DFT results

compound; symmetry; case; functional; volume of the crystal at 600 K, by ab initio dynamics [Å³ per atom]
Ca3Al8RhO16; Cm; temperature: 600, phases: crystal; r2SCAN; 10.45